Crystal	Space group	Theory	Remark	Result
Li2YCo3O8	R-3m	DFT-r2SCAN	the magnetic order is undecided	magnetic moment per formula unit 2.00 μB
Sr6Ca2Co5Fe3O24	P2	DFT-r2SCAN	-	net magnetic moment 24.82 μB/formula unit